1. MgCoNi3O8 (magnesium cobalt nickel oxide) [R-3m, #166]: DFT (r2SCAN) volume of the conventional unit cell (hexagonal axes, 39 atoms) 390.2 Å³